Computed values

1. AgCd$_2$GaS$_4$(100) with a PrMg(110) overlayer: r2SCAN+rVV10 minimum atom–atom distance between film and substrate 2.50 Å, interfacial dipole -1.01 eV
2. Si$_2$CN$_4$(100) with a Mg(0001) overlayer: r2SCAN+rVV10 minimum atom–atom distance between film and substrate 2.00 Å, interfacial dipole -1.04 eV